| Formula | Space group | System | Theory | Remark | Result | measured |
|---|---|---|---|---|---|---|
| In$_3$Mg$_3$Zn | Cmmm, #65 | - | r2SCAN | - | states at the Fermi level 0.38 per eV per atom | - |
| PaAs(100) on ZrGe$_2$(010) | - | - | r²SCAN+rVV10 | - | shortest distance across 2.82 Å | - |
| MgScY | I4mm, #107 | - | r2SCAN | - | magnetisation 0.16 T; spin polarisation at Fermi level -3 % | - |
| ordered Cd$_{0.4}$Hg$_{0.4}$Zn$_{0.2}$S | R3m, #160 | - | GW (G₀W₀@r²SCAN) | - | computed band gap 1.03 eV | - |
| Cu$_6$LuO$_8$ | Pm$\bar{3}$, #200 | - | r²SCAN+U | - | volume 10.9 Å³ per atom | - |
| ordered AgTe$_{0.5}$Se$_{0.5}$S | Cc, #9 | - | r²SCAN+rVV10 | - | energy above hull 4 meV/atom; cohesive energy 3.03 eV/atom; density 5.73 g/cm³; formation energy with spin-orbit coupling -0.073 eV/atom | - |
| Rb$_2$S$_2$Te | Cmc2$_1$, #36 | - | HISS | - | lowest optical phonon at the zone centre (negative if imaginary) 41.20 cm⁻¹ | - |
| Ba$_7$Bi$_3$O$_2$(103) slab | I4/mmm, #139 | Bi termination above Ba and, on the other side, Ba termination above BaO | r²SCAN+rVV10 | - | mean surface energy 0.59 J/m²; mean tensile surface stress averaged over directions 0.4 N/m | - |
| Ag$_2$BiO$_3$ | Pnn2, #34 | free holes | r²SCAN with spin–orbit coupling | The undoped crystal's own electrons and holes change the coefficient by 10 μV/K or more up to 10¹⁹ per cm³ at 900 K, and the second set's often at heavier doping and lower temperature too. Those values hang on the gap, and on giving electrons and holes the same relaxation time. r2SCAN usually makes a gap too narrow. HSE06 gives these bands a gap of 1.50 eV | highest power factor over relaxation time (with a coefficient of at least 100 microvolt per K, 300 K) 4.6 ×10¹⁰ W/(m K² s) | - |
| Cu$_8$O$_7$ | I$\bar{4}$m2, #119 | - | r²SCAN+U | - | states at the Fermi level 0.13 per eV per atom | - |
| monoclinic MnSb2S4 | C2/m | - | r²SCAN+rVV10 | - | computed least direct gap 1.39 eV; computed band gap with spin-orbit coupling 1.11 eV | MnSb2S4 (phase not stated): band gap = 1.0 eV (600 to 750 K, thermal gap, electrical conductivity) |
| NiAuSn | P63/mmc | - | r2SCAN | - | density 12.13 g/cm³; energy above competing phases 343 meV/atom; cohesive energy 3.59 eV/atom; states at Fermi level 0.54 per eV per atom | - |
| TiTaMn4 | P63mc | double counting: fixed, bands: pbesol, kelvin: 600 | PBEsol+DMFT at 600 K with a fixed double counting | - | magnetic ions' share of the states at the poorer edge of the gap by DMFT, taken as 0 if there is no gap or a wide band sets it 0.00 % | - |
| Fe$_6$Sn$_{23}$ | Fm$\bar{3}$m, #225 | - | r2SCAN | - | computed band gap 0.00 eV | - |
| As$_2$Sc$_4$Se$_3$ | C2/m, #12 | - | r2SCAN | - | volume 23.3 Å³ per atom | - |
| HgCdSe2 | Cm | - | r²SCAN+rVV10 | - | electron density of states mass 0.029 m_e; effective density of conduction states at 300 K 1.2e+17 per cm³; distance to the next conduction band 1.72 eV; hole mass 0.71 m_e; hole density of states mass 1.5 m_e; effective density of valence states at 300 K 4.5e+19 per cm³ | - |
| NaFePO4 | P21/c | - | r²SCAN+U | - | magnetic moment 0.00 μB per atom | - |
| La$_3$Pd$_2$RhSn$_3$ | P$\bar{6}$2m, #189 | - | r2SCAN | - | shear modulus 42.3 GPa; Young's modulus 110 GPa; Poisson ratio 0.30; density 8.48 g/cm³; hydrostatic bulk modulus 92.0 GPa; universal anisotropy index 0.09 | - |
| ordered Sr$_{0.2}$Ca$_{0.8}$Sn$_3$ | P4/mmm, #123 | - | r2SCAN | - | field gradient Vzz (Sr) 0.91 ×10²¹ V/m²; field gradient's asymmetry (Sr) 0.00; quadrupole coupling size (Sr) 6.74 MHz; highest NQR line (Sr) 1.12 MHz | - |
| Ga$_4$Sb$_2$SnTe | I$\bar{4}$2m, #121 | - | r²SCAN+rVV10 | - | highest mode slope 5.2 cm-1/GPa; highest mode Gruneisen parameter 1.10; least Gruneisen parameter of modes from 50 cm-1 -1.9; bulk modulus 51 GPa | - |
| B2TeO5 | C2/c | - | HSE06 | - | computed least direct gap 5.06 eV; computed band gap with spin-orbit coupling 4.96 eV; computed least direct gap with spin-orbit coupling 5.03 eV | - |
| Co$_2$GaLa$_2$ | Immm, #71 | - | r2SCAN | - | elastic constant (C44) 4.8 GPa; elastic constant (C55) 10.3 GPa; elastic constant (C66) 21.5 GPa | - |
| RhScZn$_4$ | F$\bar{4}$3m, #216 | - | PBEsol | doubtful | static dielectric constant 57.2 | - |
| Bi4SeS2 | R-3m | - | r²SCAN+rVV10 | - | field gradient Vzz (Se) 4.18 ×10²¹ V/m²; field gradient's asymmetry (Se) 0.00; field gradient Vzz (S) -3.77 ×10²¹ V/m²; field gradient's asymmetry (S) 0.00; quadrupole coupling size (S) 6.33 MHz; highest NQR line (S) 3.17 MHz | - |
| Ag$_3$Ba$_2$Bi$_4$Ca | P$\bar{4}$m2, #115 | - | r²SCAN+rVV10 | - | reflectance (450 nm) 48 %; reflectance (550 nm) 43 %; reflectance (633 nm) 40 %; reflectance (650 nm) 39 % | - |
| WSb2O6 | Pmn21 | - | r²SCAN, an upper bound | - | depth of the polar well 66.7 meV per atom; barrier to reversing the polarisation 66.7 meV per atom | - |
| magnesium pyrovanadate | C2/c, #15 | - | r2SCAN | - | elastic constant (C46) -8.6 GPa | - |
| CuAu-ordered Ga$_{0.5}$Al$_{0.5}$As | - | - | HSE06 | - | magnetic moment 0.00 μB per atom | - |
| MgPtBi | F-43m | - | r2SCAN | - | states at Fermi level with spin-orbit coupling 0.35 per eV per atom | - |
| YNi2Ga3 | P6/mmm | - | r2SCAN | - | width of hyperbolic range 0.00 eV; mean interband ε2 from 800 to 2500 nm 48 | - |
| cadmium formate dihydrate | P2$_1$/c, #14 | - | r²SCAN+rVV10 | - | volume 10.3 Å³ per atom | - |
| Au$_4$Zn$_3$ | R$\bar{3}$, #148 | - | r2SCAN | - | states at the Fermi level per eV per atom of its element (Au 5d) 0.058; states at the Fermi level per eV per atom of its element (Zn 3d) 0.005 | - |